Calculated properties

GGA-PBEsol gives BeCd$_2$SSe$_2$ (space group Imm2, No. 44) a volume of the conventional unit cell (12 atoms) of 274.5 Å³.